Calculated properties

r2SCAN run on Rh4GaGe3 (R3) finished: elastic constant (C15) = -3.8 GPa
r2SCAN run on Y2MgSi2 (P4/mbm) finished: elastic constant (C11) = 141 GPa, elastic constant (C12) = 43.8 GPa, elastic constant (C13) = 53.5 GPa, elastic constant (C33) = 146 GPa, elastic constant (C44) = 84.9 GPa, elastic constant (C66) = 75.7 GPa
r²SCAN+rVV10 run on C10H16BrN3 (Cc) finished: elastic constant (C44) = 4.2 GPa, elastic constant (C55) = 3.8 GPa, elastic constant (C66) = 6.2 GPa, elastic constant (C15) = 2.0 GPa, elastic constant (C25) = 0.3 GPa, elastic constant (C35) = 1.9 GPa
r2SCAN run on NiCuZn (C2/c) finished: elastic constant (C46) = -30.4 GPa